DFT results

According to r²SCAN+rVV10, monolayer WSi2N4 on Y(0001) (remark: the sheet didn't stay whole) has a unrelaxed work of separation of 2.17 J/m², a spacing of 2.62 Å, a work function of the contact of 3.17 eV and a change of vacuum level on adding the sheet of 0.810 eV. According to vdW-DF2, Cu₃AsSeS₃ in Aem2 has a density of states within about 0.4 eV of the Fermi level of 0.255 states/eV per atom. At the DFT (r2SCAN) level, the (112) face of CuAlO₂ in I4̄2d shows a surface energy of 1.30 J/m². According to r²SCAN+rVV10, FrInO₂ in I4̄2d has a calculated band gap of 2.22 eV. At the DFT (r2SCAN) level, LaRuGa₃ in Pm3̄m shows a colour CIELAB (L*) of 70, a colour CIELAB (a*) of 5, a colour CIELAB (b*) of -8 and a colour CIELAB (C*) of 9. At the r²SCAN+rVV10 level, C₁₂H₆Br₄ in C2/c shows a gap slope with pressure of -241 meV/GPa, a calculated gap slope with log volume of 2.54 eV, a calculated least direct gap slope with log volume of 2.52 eV and a hydrostatic bulk modulus of 10.5 GPa. At the DFT (r2SCAN) level, V₃Mo₃Ge₂ in R32 shows a resistivity from phonons at 300 K (in the basal plane) of 49.71 μΩ cm, a resistivity from phonons at 300 K (along c) of 46.40 μΩ cm, an electron-phonon coupling constant λ of 0.391 and an electrons' mean free path at 300 K of 4.129 nm. According to DFT (r2SCAN), EuGaAl₃ in I4mm has a site moments (Eu) of 6.85 μB. According to r²SCAN+rVV10, Hf₃Se₂ in I4/mmm has a states at the Fermi level per eV per atom of its element (Hf 5d) of 0.43 and a states at the Fermi level per eV per atom of its element (Se 4p) of 0.053. According to r²SCAN+rVV10, Ba₄PdCu in P2/m has a mean Bader basin volume (Ba) of 45.8 Å³, a mean Bader basin volume (Pd) of 43.1 Å³ and a mean Bader basin volume (Cu) of 42.1 Å³. At the DFT (r2SCAN) level, BaLa₂YRu in P4/mmm shows a permittivity at 633 nm (ε1) of 2.3 and a permittivity at 633 nm (ε2) of 17. At the hybrid DFT (HSE06) level, a chemically disordered alloy of GaTe₀.₆₃₆S₀.₃₆₄ in P6₃/mmc shows a calculated band gap with spin-orbit coupling of 1.46 eV, a calculated least direct gap of 1.70 eV and a calculated gap bowing of -0.43 eV. According to r²SCAN+rVV10, CsYI4 in C2/c has a volume of 57.0 Å³ per atom. According to DFT (r2SCAN), a neutral V_Si center in FeB-type HfSi (32-atom cell) has a density of states within about 0.4 eV of the Fermi level of 0.382 states/eV per atom. At the DFT (r2SCAN) level, Sr₂InGa₂ in C2/m shows a nearest neighbours (Ga–Ga) of 2.65 Å, a nearest neighbours (In–Ga) of 2.84 Å and a nearest neighbours (Sr–Ga) of 3.30 Å. At the r²SCAN+rVV10 level, Tl₂AuCl₄ in P4/mmm shows a mean Bader basin volume (Tl) of 29.5 Å³, a mean Bader basin volume (Au) of 24.0 Å³ and a mean Bader basin volume (Cl) of 28.9 Å³.